First-principles data

Q: What does r2SCAN+rVV10 give for Ba2RhIr [R3m]?
A: The absorptive part of the interband relative permittivity at 0.5 eV is 9.3, the absorptive part of the interband relative permittivity at 0.75 eV is 15, the absorptive part of the interband relative permittivity at 1 eV is 16, the absorptive part of the interband relative permittivity at 1.25 eV is 17, the absorptive part of the interband relative permittivity at 1.5 eV is 19 and the absorptive part of the interband relative permittivity at 2 eV is 12.

Task: estimate the DFT-LDA result for Si substituting for Ga (11-fold site) in Mg7Ga4 [P-6m2] (1 in 12) (remark: doubtful: the cell isn't fully relaxed).
Answer: N(E) within ~0.4 eV of EF 0.298 states/eV per atom

Task: estimate the r²SCAN result for Sr2PdCuAs4 [Amm2, No. 38].
Answer: reflectivity (450 nm) 34 %, reflectivity (550 nm) 43 %, reflectivity (633 nm) 51 % and reflectivity (650 nm) 53 %

Q: What does r2SCAN with spin–orbit coupling give for mobile holes (h⁺) in Zr3Ni3Sb4 [I-43d, No. 220] (remark: The undoped crystal's own electrons and holes change the coefficient by 10 μV/K or more up to 10¹⁹ per cm³ at 600 K and up to 10²⁰ at 900 K, and the second set's often at heavier doping and lower temperature too. Those values, of which some even have their sign reversed, hang on the gap, and on giving electrons and holes the same relaxation time. HSE06 gives these bands a gap of 0.55 eV)?
A: The thermopower at 600 K for a doping level of 1e+18 cm⁻³ is -108 uV/K, the thermopower at 600 K for a doping level of 1e+19 cm⁻³ is 448 uV/K, the thermopower at 600 K for a doping level of 1e+20 cm⁻³ is 356 uV/K and the thermopower at 600 K for a doping level of 1e+21 cm⁻³ is 165 uV/K.

Task: estimate the r²SCAN result for Ti2Ni2SnSb [I-42d, No. 122].
Answer: N(EF) with SOC 0.59 per eV per atom

Q: What does r²SCAN give for Cs2Rb2K2O [I4_1/acd, No. 142]?
A: The volume is 66 A^3/atom.

Q: What does r2SCAN+rVV10 give for Be(Si) (4-fold site) in benitoite-type BaSi4O9 (substituted fraction x = 1/8)?
A: The ΔE_sub is 5.5 eV.

Task: estimate the HSE result for Ta3CuZn2 [P4/mmm].
Answer: calculated band gap 0.0 eV

Q: What does SevenNet-0+D3(BJ) (machine-learned potential) give for TiSnPtS6 [R3, No. 146] (remark: doubtful: it relaxed to a cell whose proportions differ from the given one's by over 8%)?
A: The wavenumber of the lowest-lying optical phonon at the Brillouin zone centre (negative if imaginary) is 57.04 cm^-1.

Q: What does HSE give for KCu(CO3)F [Pmc2_1, No. 26]?
A: The calculated minimum direct energy gap is 3.82 eV.

Task: estimate the HSEsol result for LiBaF3 [Pm-3m, No. 221].
Answer: calculated minimum direct energy gap 8.68 eV
When LiBaF3 (Pm-3m) is measured, the band gap is 9.8 eV.

Task: estimate the r2SCAN+rVV10 result for MnTe2S6 [C2/m, No. 12].
Answer: magnitude of ms(Mn) with SOC 2.93 μ_B

Q: What does r²SCAN give for NbCrGe [P-62m, No. 189] (ISPIN = 1)?
A: The ΔHf is -0.2 eV/atom.

Task: estimate the a dielectric-dependent hybrid with spin–orbit coupling result for β-Al1.25Ga0.75O3/β-AlGaO3 on β-Al1.25In0.25Ga0.5O3(001) (remark: this method failed a lab check: barrier for holes).
Answer: valence band offset (β-Al1.25Ga0.75O3 relative to β-AlGaO3) -0.102 eV

Task: estimate the Boltzmann equation in r2SCAN, with O's mass set to 8 result for LuHO [Pnma, No. 62] (temperature: 300, grain: 20, mass of: O, mass: 8.0).
Answer: directionally averaged κL at 300 K from the r2SCAN phonon BTE with one element's mass altered 13.65 W/(m·K), lattice thermal conductivity along the most conductive direction at 300 K (BTE, r2SCAN, atomic mass of one element changed) 15.02 W/(m·K), lowest directional κL at 300 K (r2SCAN, phonon BTE, mass of one element altered) 11.65 W/(m·K), r2SCAN-BTE phonon thermal conductivity anisotropy factor (highest/lowest direction) at 300 K after changing the atomic mass of one element 1.29, isotopically pure average lattice thermal conductivity at 300 K (r2SCAN, BTE, one element's mass changed) 13.66 W/(m·K) and mean fractional linewidth ⟨Γ/ω⟩ at T = 300 K from the phonon BTE (r2SCAN, one element assigned a different mass) 1.90 %

Q: What does r2SCAN+U give for MnNbVO6 [Cm, No. 8]?
A: The elastic modulus c46 is -2.0 GPa.